DFT results

DFT-r2SCAN predicts that VNi3 in P63/mmc, no. 194 has a unit cell volume (8 atoms) of 87.12 Å³.

PET-OMAD-S (machine-learned potential) gives InAl2Sb3 in I-4m2, no. 119 a unit cell volume (12 atoms) of 369.8 Å³.

DFT-HSE06 predicts that Nb2PtNi in Cmmm, no. 65 has a unit cell volume (8 atoms) of 119.9 Å³.

rSCAN gives HgMg3S2Se2 in Pmm2, no. 25 a volume of the unit cell (8 atoms) of 200.8 Å³.